Calculated properties

Calculations on LaNi3Ga2 (P6/mmm) with DFT (r2SCAN) yield a width of the hyperbolic frequency range of 0.00 eV and an average imaginary part of the interband relative permittivity (800–2500 nm) of 34. With DFT (r2SCAN), we obtain for the 99Ru Mössbauer spectrum of Hf3Ru2Ag (P4/mmm) a Ru IS vs. Ru metal of -0.03 mm/s, a nuclear quadrupole coupling constant of ruthenium of -0.05 mm/s, an electric field gradient Vzz at Ru of -0.66 ×10²¹ V/m² and a Ru quadrupolar asymmetry parameter ηQ of 0.00. With DFT (LDA), we obtain for L12 TiPd3 (Pm-3m) (-2.4% biaxial strain in the (111) plane) (remark: doubtful: the average over energy may be far from the value at the Fermi level itself, and can even change the other way) an electronic density of states near the Fermi level (within about 0.2 eV) of 0.495 states/eV per atom and a ⟨vF⟩ of 2.302 10⁵ m/s. Calculations on LaTi(PO4)2 (C2) with r²SCAN+U yield an average on-site force constant of La of 162 N/m, an average on-site force constant of Ti of 304 N/m, an average on-site force constant of P of 1008 N/m and an average on-site force constant of O of 339 N/m. Calculations on PrRhIn5 (P4/mmm) with DFT (r2SCAN) yield a first-neighbor distance r(Rh–In) of 2.76 Å, a shortest In–In bond length of 2.94 Å and a first-neighbor distance r(Pr–In) of 3.30 Å. With rVV10, we obtain for Mo3S5Se (Cm) a lowest optical-branch frequency at the BZ center (negative for an imaginary mode) of 77.49 cm⁻¹. With r²SCAN with HSE06 band edges, we obtain for the Al2O3–largely disordered PdZr interface, with 7 O/nm² at the interface (remark: a learned potential made the glass; doubtful) a φBp of 4.559 eV. With r²SCAN+U shifted to the HSE06 gap, we obtain for LiBaCeO3 (Cmcm) a RI at 589 nm (along a) of 2.02, a refractive index along the b axis at 589 nm of 1.96 and a refractive index along the c axis at 589 nm of 1.96. Calculations on AgCNTe (Pnnm) with DFT (r2SCAN) yield a computed Eg^dir of 2.004 eV. Calculations on the trifluorophosphine (11-21) surface (P6_3mc) with r²SCAN+rVV10 yield a surface formation energy of 0.11 J/m². With DFT (r2SCAN), we obtain for Hf5MnCo6 (Immm) a total DOS at the Fermi energy calculated with SOC of 0.35 per eV per atom and a SOC-corrected cohesive energy of 5.49 eV atom⁻¹. With r²SCAN+rVV10 with HSE06 band edges, we obtain for the H(i) defect in Ca3In2As4 (Pnnm) an E(+/−) - E_VBM of 0.58 eV and an E_CBM - E(+/−) of 0.29 eV. With hybrid DFT (HSE06), we obtain for N(O)–B(Mg) in magnesia (Fm-3m) a metastable E(0/−) - E_VBM of 6.40 eV, a metastable E_CBM - E(0/−) of 0.14 eV, a metastable E(−/2−) - E_VBM of 6.06 eV and a metastable E_CBM - E(−/2−) of 0.48 eV. Calculations on the La(Gd) defect in gadolinium titanate (Fd-3m) (1-in-8 replacement) with DFT (PBEsol) yield a total magnetic moment per cell of 49 μ_B and a largest local spin magnetic moment μ_spin of 6.749 μ_B. Calculations on Sc2MnIr3Si4 (P-4m2) with DFT (r2SCAN) yield an average Sc Bader charge of 1.68 e, an average Mn Bader charge of 0.51 e, an average Ir Bader charge of -2.49 e and an average Si Bader charge of 0.90 e. With r²SCAN+rVV10, we obtain for amorphous Ge19Se72S9 (remark: a learned potential made the glass; this method failed its lab check; its conductivities tend to be low) an Allen–Feldman (AF) thermal conductivity at room temperature of 0.134 W m⁻¹ K⁻¹ and an α(300 K) of 0.106 mm²/s.